{"formula": "Zr4CO", "sg": "P2/m", "xc": "MS0", "cell volume [Å³]": 99.88, "number of atoms in the cell": 6}
{"formula": "Ti2NbIr", "sg": "Ama2", "xc": "HSE06", "volume of the conventional unit cell (16 atoms) [Å³]": 254.8}
{"formula": "ordered Zr0.2Hf0.8N", "sg": "I4/mmm", "xc": "LDA", "unit-cell volume (20 atoms) [Å³]": 224.4}
{"formula": "Cu2Ge3O8", "sg": "C2/m", "xc": "PET-OMat-S (machine-learned potential)", "remark": "not the ground state", "unit cell volume [Å³]": 280.2, "number of formula units Z": 2, "volume per atom [Å³]": 10.78}
{"formula": "GaCoLu", "sg": "Pnma", "xc": "r²SCAN+rVV10", "volume of the conventional unit cell [Å³]": 201.7, "number of formula units Z": 4}
{"formula": "Ba2Zn2(AsO4)2(TeO3)", "sg": "P21/c", "xc": "PBE0", "volume of the conventional unit cell [Å³]": 1150, "number of atoms in the cell": 72}
{"formula": "Heusler InAu2Hf", "xc": "AM05", "unit cell volume [Å³]": 297.9, "number of atoms in the cell": 16}
{"formula": "MgPt2Ni", "sg": "Cmmm", "xc": "AM05", "cell volume [Å³]": 110.3, "number of formula units Z": 2, "volume per atom [Å³]": 13.79}
{"formula": "Pd5Ni3", "sg": "P4/mmm", "xc": "r2SCAN", "unit-cell volume [Å³]": 107.7, "number of formula units Z": 1}
{"formula": "CaBeO2", "sg": "I-42d", "xc": "r2SCAN", "volume of the unit cell [Å³]": 161.6, "number of formula units Z": 4}
{"formula": "Rh", "sg": "Fm-3m", "xc": "BLYP", "cell volume V (4 atoms) [Å³]": 59.68}
{"formula": "V2Ti2HfN5", "sg": "I4/mmm", "xc": "r2SCAN", "conventional cell volume (Z = 2) [Å³]": 193.9}